Computed values

At the PET-OMat-S (machine-learned potential) level, colquiriite LiCaAlF₆ shows a unit cell volume (18 atoms) of 217.3 Å³.

At the SevenNet-l3i5 (machine-learned potential) level, In4SbAs3 [P-43m] shows a unit cell volume (8 atoms) of 249.7 Å³ and a volume per atom of 31.21 Å³.

At the DFT (r2SCAN) level, Pb₂Mg₃₁Zr₁₅O₆₄ [#6] shows a unit cell volume (112 atoms) of 1462 Å³ and a volume per atom of 13.05 Å³.

At the DFT (r2SCAN) level, Y6C3Se2S [C2/m] shows a cell volume (Z = 2) of 475.8 Å³.

At the r2SCAN+rVV10 level, RbTc₂O₃F₃ [#43] shows a volume of the unit cell of 1107 Å³ and a number of formula units Z of 8.

At the DFT (r2SCAN) level, MnCoP [Pnma] shows a conventional cell volume (Z = 4) of 135.6 Å³ and a volume per atom of 11.30 Å³.

At the SevenNet-0 (machine-learned potential) level, TaNbPt [#69] shows a unit cell volume (24 atoms) of 423.2 Å³.

At the DFT (r2SCAN) level, Cu₃Al [#59] shows a conventional cell volume (Z = 2) of 96.44 Å³.

According to SevenNet-l3i5 (machine-learned potential), BeCd₅S₆ [#156] has a cell volume V of 291.0 Å³, a number of atoms in the cell of 12 and a volume per atom of 24.25 Å³.

At the DFT-LDA level, ZrSSe [Pnma] shows a volume of the conventional unit cell of 244.9 Å³, a number of atoms in the cell of 12 and a volume per atom of 20.40 Å³.

According to DFT (r2SCAN), Ta5NbC6 [C2/m] has a conventional cell volume (Z = 2) of 267.1 Å³.

At the r2SCAN+rVV10 level, Cs₃Ce₂ZrS₆ [#12] shows a unit-cell volume (Z = 2) of 698.9 Å³.

At the r2SCAN+SOC level, NbTaC₂ [#166] shows a volume of the unit cell (hexagonal axes) of 134.1 Å³ and a number of formula units Z of 3.

According to SevenNet-l3i5+D3(BJ) (machine-learned potential), LaLuAl₂O₆ [#155] has a volume of the conventional unit cell (hexagonal axes, Z = 3) of 312.6 Å³.

According to SevenNet-l3i5 (machine-learned potential), TaNS [#12] (remark: doubtful: it relaxed to a cell whose proportions differ from the given one's by over 8%) has a volume of the conventional unit cell of 483.3 Å³ and a number of atoms in the cell of 24.

At the DFT (r2SCAN) level, Sc₃Nb₂C₄ [#12] shows a volume of the conventional unit cell (18 atoms) of 244.6 Å³ and a volume per atom of 13.59 Å³.

According to DFT (PBEsol), K₂InTlI₆ [#146] has a volume of the unit cell (hexagonal axes) of 1306 Å³, a number of atoms in the cell of 30 and a volume per atom of 43.53 Å³.

According to r2SCAN+rVV10, β-K2Te2 [P63/mmc] has a volume of the unit cell (8 atoms) of 324.9 Å³ and a volume per atom of 40.61 Å³.

At the rev-vdW-DF2 level, Hf₅S₃Se₇ [#156] shows a cell volume of 361.9 Å³ and a number of atoms in the cell of 15.

At the DFT (r2SCAN) level, Mo₃N₂ [#166] shows a unit cell volume (hexagonal axes) of 168.2 Å³ and a number of formula units Z of 3.

According to DFT (PBE), NbW [#65] has a cell volume V (Z = 2) of 67.79 Å³ and a volume per atom of 16.95 Å³.

According to PET-MAD-S 1.6 (machine-learned potential), orthorhombic PdSe₂ [#61] has a volume of the unit cell (Z = 4) of 245.8 Å³ and a volume per atom of 20.49 Å³.

At the r2SCAN+rVV10 level, CuBiSb₂ [#147] shows a unit cell volume of 2050 Å³ and a number of formula units Z of 19.

According to DFT-LDA, LiC₂O₂ [#12] has a volume of the unit cell of 207.8 Å³ and a number of formula units Z of 4.

At the revPBE level, hcp Ru [P63/mmc] shows a cell volume V of 27.82 Å³, a number of atoms in the cell of 2 and a volume per atom of 13.91 Å³.

At the DFT (r2SCAN) level, Ba₂PdSi [#38] shows a unit cell volume (8 atoms) of 255.2 Å³.

At the DFT (PBEsol) level, ThNi₅P₂ [#71] shows a cell volume of 209.6 Å³ and a number of atoms in the cell of 16.

According to PBE+D3(BJ), CuSnO₂ [#99] has a unit cell volume (4 atoms) of 60.35 Å³.

At the PET-OMAD-S (machine-learned potential) level, AlGe [#36] shows a volume of the unit cell (Z = 4) of 170.7 Å³.

According to r2SCAN+rVV10, KZnGaCl₄ [#11] has a unit cell volume of 369.2 Å³ and a number of atoms in the cell of 14.

At the r2SCAN+rVV10 level, Cs₁₂(HF)(SH)₆(SeH)₄Te [#6] shows a unit cell volume of 958.6 Å³ and a number of atoms in the cell of 35.

At the hybrid DFT (HSE06) level, MoCo2NiAl2 [I4mm] (remark: doubtful: it relaxed to a cell whose proportions differ from the given one's by over 8%) shows a volume of the unit cell of 299.5 Å³ and a number of formula units Z of 4.